| Crystal | Case | Method | Remark | Net magnetic moment [μB per atom] |
|---|---|---|---|---|
| IrMo | (110) surface slab, around 10 Å thick, {100} surface in the parent cubic setting, substitutional Co on the outermost Ir sites | PBEsol | doubtful | 0.13 |